First-principles data

## orthorhombic CsCN [Pmmn]
r²SCAN results
unit cell volume (Z = 2): 188.8 Å³
volume per atom: 31.46 Å³

## orthorhombic Sr₃CaS₂O₂ [Cmmm]
GGA-PBEsol results
unit cell volume (16 atoms): 344.2 Å³
volume per atom: 21.51 Å³